{"formula": "AlLaTeO6", "sg": "P-31c, trigonal", "xc": "DFT (r2SCAN)", "magnetic moment [μB/formula unit]": 0.00}
{"formula": "BiSiTe3", "sg": "R-3, rhombohedral", "xc": "r2SCAN+D4", "total magnetic moment per formula unit [μB]": 0.00}
{"formula": "GaNbO4", "sg": "P21/c", "xc": "DFT (r2SCAN)", "total spin moment [μB per formula unit]": 0.00}
{"formula": "Y4Sr3O9", "sg": "C2/m, monoclinic", "xc": "hybrid DFT (HSE06)", "magnetic moment per formula unit [μB]": 0.00}
{"formula": "MgCs2Cl4", "sg": "Pnma, orthorhombic", "xc": "r2SCAN+rVV10", "total magnetization [μB per formula unit]": 0.00}
{"formula": "EuPbSe2", "sg": "P4/mmm, tetragonal", "xc": "DFT (r2SCAN)", "total magnetic moment per formula unit [μB]": 0.00}
{"formula": "Sn3Hf", "sg": "Pm-3m, cubic", "xc": "DFT (r2SCAN)", "total magnetic moment [μB/formula unit]": 0.00}
{"formula": "V2PtZnO8", "sg": "C2/m, monoclinic", "xc": "r2SCAN+U", "total magnetization [μB per formula unit]": 0.00}
{"formula": "FeSbTe", "sg": "P21/c", "xc": "DFT (r2SCAN)", "magnetic moment per formula unit [μB]": 0.00}
{"formula": "lithium telluride (Li2Te)", "sg": "Fd-3m, cubic", "xc": "DFT (r2SCAN)", "total magnetic moment [μB/formula unit]": 0.00}
{"formula": "sursassite Mn2Al3Si3O14H3", "xc": "DFT (r2SCAN)", "remark": "in its own antiferromagnetic order", "magnetic moment [μB per formula unit]": 0.00}
{"formula": "CsPbBi", "sg": "Cmc21", "xc": "DFT (r2SCAN)", "magnetic moment per formula unit [μB]": 0.00}